Computed values

- Rb2BaPu3O12 (R-3m): r2SCAN hole effective mass in the ab plane 10 m_e
- BaEu2O10Si3 (#11): r2SCAN hole eff. mass (b direction) 8.2 m_e, m_h* (8° from c) 11 m_e, m* of holes at 8° from the normal to (100) 24 m_e
- Ca2FeO6V (#14): r2SCAN+U m_h at 2° to the (001) plane normal 2.5 m_e, hole eff. mass (b direction) 3.7 m_e, hole effective mass m_h* at 2° from [100] 4.8 m_e
- AcCs3Np2Te6 (#12): r2SCAN+rVV10 hole effective mass m_h* at 13° from [100] 0.42 m_e, m_h at 13° to the (001) plane normal 2.3 m_e, hole eff. mass (b direction) 2.4 m_e
- CsS2V (#15): r2SCAN+rVV10 c-axis hole effective mass 1.9 m_e, hole effective mass along a* 11 m_e
- Ruddlesden–Popper Li2Nb2O7Sr (#63): r2SCAN c-axis hole effective mass 3.1 m_e, hole eff. mass (b direction) 5.5 m_e, hole effective mass along [100] 7.8 m_e
- Al2PbS2Se2 (#66): r2SCAN+rVV10 hole eff. mass (b direction) 0.33 m_e, hole effective mass along [100] 1.7 m_e, c-axis hole effective mass 1.9 m_e
- Br4SnSr (#10): r2SCAN+rVV10 m_h at 18° to the (001) plane normal 0.55 m_e, hole effective mass m_h* at 18° from [100] 3.9 m_e, hole eff. mass (b direction) 5.3 m_e
- K2CdBiH (P21/m): r2SCAN+rVV10 hole eff. mass (b direction) 0.14 m_e, hole effective mass along [100] 18 m_e
- Rh5Sb5Ta4 (#82): r2SCAN hole effective mass in the ab plane 2.6 m_e, c-axis hole effective mass 0.73 m_e
- NaMo2O2(PO4)(P2O7) (P21/c): r2SCAN+U hole effective mass m_h* at 5° from [100] 1.4 m_e, m_h at 5° to the (001) plane normal 8.5 m_e
- Co11CuO16 (#10): r2SCAN+U hole eff. mass (b direction) 2.3 m_e, hole effective mass m_h* at 9° from [100] 8.4 m_e, m_h at 9° to the (001) plane normal 48 m_e
- CeS4Tl4 (#12): r2SCAN+rVV10 hole eff. mass (b direction) 0.64 m_e, hole effective mass m_h* at 2° from [100] 1.2 m_e, m_h at 2° to the (001) plane normal 8.7 m_e
- NdO2PrS (#156): r2SCAN hole effective mass in the ab plane 1.0 m_e, c-axis hole effective mass 3.3 m_e
- GeNaO5Os (#15): r2SCAN m_h* (2° from c) 0.39 m_e, m* of holes at 2° from the normal to (100) 7.6 m_e, hole eff. mass (b direction) 30 m_e
- MnMoO3(SeO3)·H2O (#2): r2SCAN+U hole effective mass along [100] 3.4 m_e, hole effective mass at 11° from the normal to the ac plane 14 m_e